Computed values

Calculations on Ga4AlAs5 (Imm2) with DFT-PBEsol yield a formation energy of -0.33 eV/atom.

With DFT-r2SCAN, we obtain for cobalt nickel silicide (CoNiSi4) (P4/mmm, tetragonal) a shear modulus of 87.7 GPa, a Young's modulus of 228 GPa, a Poisson ratio of 0.30, a density of 5.03 g/cm³, a hydrostatic bulk modulus of 189 GPa and a universal anisotropy index of 0.75.

Calculations on TiCo3Zn2 intermetallic (Cmmm, orthorhombic) with DFT-r2SCAN yield a resistivity times mean free path along worst axis of 66.2 ×10⁻¹⁶ Ω m².

Calculations on PdAg2Cl2F2 (Cmce, orthorhombic) with DFT-r2SCAN yield an electron density of states mass of 4.0 m_e, an effective density of conduction states at 300 K of 2e+20 per cm³, a distance to the next conduction band of 0.00 eV, a hole mass of 1.0 m_e, a hole density of states mass of 1.1 m_e and an effective density of valence states at 300 K of 3e+19 per cm³.

With r2SCAN+rVV10 with HSE06 band edges, we obtain for I4/mcm Ba3SiO5(112) on Cmcm CaPtO3(110) a valence offset (film less substrate) of 0.37 eV and a conduction offset (film less substrate) of 2.20 eV.

With DFT-r2SCAN, we obtain for BaAg5Al7 intermetallic (Imm2, orthorhombic) an electrons per atom (filled shells, Ba 5p) of 5.9, a band centre from the Fermi level (filled shells, Ba 5p) of -13.37 eV, an electrons per atom (filled shells, Ag 4d) of 9.7, a band centre from the Fermi level (filled shells, Ag 4d) of -5.74 eV, an electrons per atom (filled shells, Al 3p) of 2.4 and a band centre from the Fermi level (filled shells, Al 3p) of -3.59 eV.

Calculations on Rb3NaCr2O8 (P-3m1) with DFT-r2SCAN yield a distance to the next valence band of 0.00 eV.

Calculations on ScNiPb intermetallic (P-62m, hexagonal) with DFT-r2SCAN yield a wavelength (dip in reflectance) of 610 nm and a reflectance (dip in reflectance) of 48 %.

With DFT-r2SCAN, we obtain for zinc platinum oxide (ZnPt3O7) (P63, hexagonal) a magnetic moment of 0.00 μB/atom.

Calculations on cesium cadmium vanadium bromide (CsCdVBr6) (C2, monoclinic) with r2SCAN+U+rVV10 yield an electron density of states mass of 8.6 m_e, an effective density of conduction states at 300 K of 6.3e+20 per cm³, a distance to the next conduction band of its spin of 1.21 eV, a hole mass of 23 m_e, a hole density of states mass of 13 m_e and an effective density of valence states at 300 K of 1.2e+21 per cm³.

Calculations on 99Ru Mössbauer spectroscopy of calcium ruthenium iridium phosphide (CaRuIrP2) (P3221, trigonal) with DFT-r2SCAN yield an isomer shift against Ru metal (Ru) of -0.40 mm/s, a quadrupole coupling (Ru) of 0.63 mm/s, a field gradient Vzz (Ru) of 8.13 ×10²¹ V/m² and a field gradient's asymmetry (Ru) of 0.18.

Calculations on FeTeS (Pmn21, orthorhombic) with DFT-r2SCAN yield a nearest neighbours (Fe–S) of 2.26 Å and a nearest neighbours (Fe–Te) of 2.48 Å.

With LAK, we obtain for Cd4PbS3Se2 (I4mm, tetragonal) a density of states within about 0.2 eV of the Fermi level of 0.056 states/eV per atom.

Calculations on mercury beryllium sulfide (HgBeS2) (Pna21, orthorhombic) (600 K) with DFT-r2SCAN yield a cubic forces at classical thermal displacements percent of harmonic of 29, a four phonon percent of heat carrying phonons scattering of 26 and a tunnelling percent of conductivity of 28.

With DFT-HSE06, we obtain for calcium iridium oxide (CaIr2O6) (P-31m, trigonal) an electronic permittivity of 9.81, a refractive index of 3.13, a birefringence of 1.568, a reflectance below the gap of 0.266 and an electronic polarisability of 20.6 Å³ per formula unit.

Calculations on carbon replacing oxygen (CO) in cristobalite-type BAsO4 (I-4, tetragonal) with r2SCAN with HSE06 band edges (remark: further charges may be stable) yield a zero phonon line (electron capture at charge +1) of 4.29 eV, a relaxation energy (electron capture at charge +1) of 1.48 eV, a mean phonon energy (electron capture at charge +1) of 68 meV, an emission peak if radiative (electron capture at charge +1) of 2.81 eV and an emission width at 300 K (electron capture at charge +1) of 0.80 eV.